Simulation summary

At the r2SCAN+U level, Ti4CO5 (space group C2/m) shows a formation energy of -2.63 eV/atom.
At the HSE12s level, CoNi12Ag3 (space group P4/mmm) (remark: doubtful: the cells may be in different spin or electronic states, so their differences needn't come from the stated change) shows a density of states within about 0.4 eV of the Fermi level of 0.307 states/eV per atom, a spin polarisation near the Fermi level of -28.54 % and a largest spin moment on one atom of 2.088 μB.
According to MACE-MPA-0 (machine-learned potential), SrPbMo2O8 (space group I-4) has a bulk modulus of 68 GPa.
At the r2SCAN+rVV10 with HSE06 band edges level, cubic CdSe(110) with an Y3Al5O12(110) overlayer shows a valence offset (film less substrate) of -1.81 eV and a conduction offset (film less substrate) of 3.04 eV.
According to r2SCAN+U, SrCoNbO5 (space group C2/c) has a Neel temperature of 48 K, a mean field temperature of 74 K, a Curie Weiss temperature of -82 K, a magnon bandwidth of 9.6 meV, a fastest magnon speed of 5.2 km/s and a slowest magnon speed of 2.2 km/s.
At the r2SCAN meta-GGA level, Mg4Pd7Si6 (space group Im-3m) shows a mean Bader basin volume (Mg) of 5.7 Å³, a mean Bader basin volume (Pd) of 19.8 Å³ and a mean Bader basin volume (Si) of 16.6 Å³.
At the DFT (PBEsol) level, PdNiGe2Si2 (space group R-3m) shows a lowest optical phonon at the zone centre (negative if imaginary) of 57.79 cm⁻¹.
According to HSE06+SOC, holes in the valence band of Ba3Te2S (space group P-3m1) has a Seebeck coefficient at 300 K (doping 1e+18 per cm³) of 414 μV/K, a Seebeck coefficient at 300 K (doping 1e+19 per cm³) of 226 μV/K, a Seebeck coefficient at 300 K (doping 1e+20 per cm³) of 91 μV/K and a Seebeck coefficient at 300 K (doping 1e+21 per cm³) of 36 μV/K.
According to r2SCAN meta-GGA, Rh2InSn (space group P4/mmm) has a field gradient Vzz (Rh) of -2.26 ×10²¹ V/m², a field gradient's asymmetry (Rh) of 0.48, a field gradient Vzz (In) of -6.40 ×10²¹ V/m², a field gradient's asymmetry (In) of 0.00, a quadrupole coupling size (In) of 119 MHz and a highest NQR line (In) of 19.9 MHz.
At the r2SCAN meta-GGA level, Ni3Zn3Ga (space group R-3m) shows a volume of 12.9 Å³/atom.
At the r2SCAN meta-GGA level, AlAsO4 (space group I41/amd) shows a calculated band gap of 3.74 eV.
According to r2SCAN meta-GGA, CoRh2Al3 (space group P4/mmm) has a magnetic moment of 0.08 μB/atom.